Simulation summary

Sc6Rh2Pd (space group Fmmm) was studied in DFT (r2SCAN), where its distance between the nearest scandium and rhodium atoms equals 2.78 angstrom and its distance between the nearest scandium and palladium atoms equals 2.81 angstrom.
Within r²SCAN+rVV10, monoclinic C<sub>14</sub>H<sub>18</sub>Br<sub>4</sub>GeN<sub>2</sub> (space group C2/m) is found to have a distance between the nearest hydrogen and carbon atoms of 1.08 angstrom, a distance between the nearest nitrogen and carbon atoms of 1.34 angstrom, a distance between nearest carbon atoms of 1.39 angstrom, a distance between the nearest nitrogen and germanium atoms of 2.11 angstrom and a distance between the nearest germanium and bromine atoms of 2.45 angstrom.
Within DFT (r2SCAN), triclinic Cu<sub>6</sub>Zn<sub>3</sub>As<sub>4</sub>S<sub>12</sub> (space group P1) is found to have a distance between the nearest arsenic and sulfur atoms of 2.24 angstrom, a distance between the nearest copper and sulfur atoms of 2.26 angstrom and a distance between the nearest zinc and sulfur atoms of 2.31 angstrom.
Within DFT (r2SCAN), tetragonal La<sub>2</sub>Mn<sub>3</sub>RhP<sub>4</sub> (space group P-4m2) is found to have a distance between the nearest manganese and phosphorus atoms of 2.39 angstrom, a distance between the nearest rhodium and phosphorus atoms of 2.39 angstrom and a distance between the nearest lanthanum and phosphorus atoms of 3.15 angstrom.
Within DFT (r2SCAN), tetragonal Ba<sub>5</sub>Ag<sub>2</sub>In (space group I4/mcm) is found to have a distance between nearest silver atoms of 2.91 angstrom, a distance between the nearest barium and silver atoms of 3.53 angstrom and a distance between the nearest barium and indium atoms of 3.79 angstrom.
tetragonal SrIrN (space group P4<sub>2</sub>/mmc) was studied in DFT (r2SCAN), where its distance between the nearest iridium and nitrogen atoms equals 1.88 angstrom and its distance between the nearest strontium and nitrogen atoms equals 2.73 angstrom.
Within r²SCAN+U, triclinic Cd<sub>2</sub>FeNpO<sub>6</sub> (space group P-1) is found to have a distance between the nearest iron and oxygen atoms of 2.04 angstrom, a distance between the nearest neptunium and oxygen atoms of 2.06 angstrom and a distance between the nearest cadmium and oxygen atoms of 2.19 angstrom.
Within DFT (r2SCAN), orthorhombic ScHf<sub>3</sub>Rh<sub>4</sub> (space group Pmmm) is found to have a distance between the nearest hafnium and rhodium atoms of 2.76 angstrom and a distance between the nearest scandium and rhodium atoms of 2.81 angstrom.
Ba4Pd2CuZn (space group P-6m2) was studied in r²SCAN+rVV10, where its distance between the nearest palladium and copper atoms equals 2.60 angstrom, its distance between the nearest palladium and zinc atoms equals 2.60 angstrom, its distance between the nearest barium and palladium atoms equals 3.29 angstrom and its distance between the nearest barium and zinc atoms equals 3.37 angstrom.
Within DFT (r2SCAN), SrCuSn6 (space group P4/mmm) is found to have a distance between the nearest copper and tin atoms of 2.84 angstrom, a distance between nearest tin atoms of 3.08 angstrom and a distance between the nearest strontium and tin atoms of 3.65 angstrom.
triclinic C<sub>10</sub>H<sub>12</sub>CdN<sub>4</sub>O<sub>4</sub> (space group P-1) was studied in r²SCAN+rVV10, where its distance between the nearest nitrogen and hydrogen atoms equals 1.05 angstrom, its distance between the nearest carbon and hydrogen atoms equals 1.08 angstrom, its distance between the nearest carbon and oxygen atoms equals 1.26 angstrom, its distance between the nearest carbon and nitrogen atoms equals 1.33 angstrom, its distance between nearest carbon atoms equals 1.39 angstrom and its distance between the nearest cadmium and oxygen atoms equals 2.28 angstrom.
Within r²SCAN+rVV10, hexagonal WMoSe<sub>3</sub>S (space group P-6m2) is found to have a distance between the nearest tungsten and sulfur atoms of 2.43 angstrom, a distance between the nearest molybdenum and selenium atoms of 2.52 angstrom and a distance between the nearest tungsten and selenium atoms of 2.52 angstrom.